According to r2SCAN, Ga3Sn in Fm-3m has an E_above_hull of 220 meV per atom, an energy of cohesion of 2.72 eV/atom, a D(EF) of 0.45 per eV per atom, a bare electronic specific heat coefficient γ of 4.28 mJ/(mol K²), a volumetric mass density of 6.57 g/cm^3 and a DFT+SOC formation energy of 0.223 eV/atom.

According to r2SCAN+rVV10, Rb2MnNp2Te6 in C2/m has an E_above_hull of 117 meV per atom, an energy of cohesion of 3.78 eV/atom, a D(EF) of 0.61 per eV per atom, a bare electronic specific heat coefficient γ of 15.7 mJ/(mol K²), a volumetric mass density of 5.76 g/cm^3 and a DFT+SOC formation energy of -1.045 eV/atom.

According to r2SCAN, TaMoAs4 in Cm has an E_above_hull of 30 meV per atom, an energy of cohesion of 4.55 eV/atom, a D(EF) of 0.46 per eV per atom, a bare electronic specific heat coefficient γ of 6.48 mJ/(mol K²), a volumetric mass density of 9.09 g/cm^3 and a DFT+SOC formation energy of -0.371 eV/atom.

At the r2SCAN level, ScPd2AuZn2 in P-3m1 shows an E_above_hull of 89 meV per atom, an energy of cohesion of 3.71 eV/atom, a D(EF) of 0.46 per eV per atom, a bare electronic specific heat coefficient γ of 6.54 mJ/(mol K²), a volumetric mass density of 10.32 g/cm^3 and a DFT+SOC formation energy of -0.618 eV/atom.